YNiIn [P-62m]
functional: r2SCAN, from the optical spectrum
ħω_p (Drude): 3.79 eV

orthorhombic MnThB₄ [Cmmm, No. 65]
functional: r²SCAN
mass density: 8.50 g cm⁻³
energy above the lowest-energy combination of other phases: 13 meV/atom
atomization energy per atom: 6.21 eV atom⁻¹
electronic density of states at the Fermi level N(E_F): 0.28 per eV per atom

cubic TiMo₃ [Pm-3n, No. 223]
functional: PET-OMat-S (machine-learned potential)
lowest zone-centre optic mode frequency (negative when imaginary): 118.7 cm^-1

rhombohedral Ga₂TeSe [R3m, No. 160], 2D sheet, 2-layer-thick film
functional: PBEsol+D3
cleaving energy: 0.3 J/m2